r²SCAN run on wakefieldite (VYO4) finished: bulk modulus = 139 GPa [observed: bulk modulus 138 GPa]
r2SCAN+U run on NbMoO4 (P212121) finished: bulk modulus = 179 GPa
r2SCAN+rVV10 run on MgCd5As4 (Pbca) finished: bulk modulus = 55 GPa
r²SCAN run on Ti6Zr4Cs8Si6O35Te (No. 1) finished: bulk modulus = 53 GPa
SevenNet-0 (machine-learned potential) run on CuAgRb2Te2 (No. 187) finished: bulk modulus = 22 GPa
r²SCAN run on SnBa2S3F2 (No. 62) finished: bulk modulus = 43 GPa
r²SCAN run on AuPd3Ca4 (No. 123) finished: bulk modulus = 60 GPa
r²SCAN run on IrEuLiH6 (No. 216) finished: bulk modulus = 43 GPa
r2SCAN+U run on Cu3Na2O4 (No. 12) finished: bulk modulus = 102 GPa
r²SCAN run on AlPt (No. 194) finished: bulk modulus = 160 GPa
r²SCAN run on AlFeHf (No. 74) finished: bulk modulus = 135 GPa
LDA run on PbSn2C (No. 122) finished: bulk modulus = 73 GPa
r²SCAN run on MnFe2Ni9 (P-3m1) finished: bulk modulus = 204 GPa
r²SCAN run on Al6CuMn5 (No. 65) finished: bulk modulus = 102 GPa
r²SCAN run on BiGdO4 (No. 14) finished: bulk modulus = 129 GPa
r²SCAN run on CdIr4Ca2Si3 (No. 115) finished: bulk modulus = 155 GPa